Ni-diopside (NiCaSi₂O₆) / r²SCAN+U / unit-cell volume (40 atoms) 437.2 Å³
trigonal ScLiTe₂ (space group No. 156) / r2SCAN meta-GGA / unit-cell volume (4 atoms) 114.4 Å³ / volume per atom 28.59 Å³
monoclinic MoCrLiF₆ (space group No. 15) / DFT (PBE) / unit-cell volume 449.3 Å³ / number of atoms in the cell 36 / volume per atom 12.48 Å³
Ga5InN6 (space group P3m1) / DFT (PBE) / unit-cell volume 149.3 Å³ / number of formula units Z 1
KDP-type NH₆AsO₄ / revPBE+D3 / unit-cell volume (Z = 4) 450.7 Å³
orthorhombic In₃AuNi₂ (space group No. 65) / MACE-MPA-0 (machine-learned potential) / unit-cell volume 232.8 Å³ / number of formula units Z 2 / volume per atom 19.40 Å³
α-Al₂O₃ (space group No. 167) / DFT (PBEsol) / unit-cell volume (hexagonal axes) 257.1 Å³ / number of formula units Z 6
cubic Be₂₆ULa (space group No. 209) / r2SCAN meta-GGA / unit-cell volume (112 atoms) 1098 Å³
Al5GeO2N5 (space group P63mc) / r2SCAN meta-GGA / unit-cell volume 262.6 Å³ / number of atoms in the cell 26
trigonal PtS₂ (space group No. 164) / PBE+D3(BJ) / unit-cell volume (3 atoms) 51.77 Å³ / volume per atom 17.26 Å³
orthorhombic Zn₅Ba₄As₄O₃ (space group No. 53) / r2SCAN meta-GGA / unit-cell volume 1366 Å³ / number of formula units Z 4 / volume per atom 21.35 Å³
orthorhombic ZnLu₂BaO₅ (space group No. 62) / HSE06 hybrid DFT / unit-cell volume (Z = 4) 480.2 Å³ / volume per atom 13.34 Å³